Simulation summary

Pd9Au2Hg2SnSb2 (Cmmm) by r²SCAN -> cell volume V (32 atoms) 571.8 Å³
Cs-K-Tl-Bi compound CsKTlBi (F-43m) by r2SCAN+rVV10 -> cell volume V 608.8 Å³, number of formula units Z 4
CdAg2GeSe4 (I-4) by r2SCAN+rVV10 -> cell volume V (16 atoms) 416.3 Å³, volume per atom 26.02 Å³
FeB-type PtY by r²SCAN -> cell volume V 176.5 Å³, number of formula units Z 4, volume per atom 22.06 Å³